Computed values

Na4B2O3Te2 in P321, no. 150 by DFT (PBE) => formation energy -1.49 eV/atom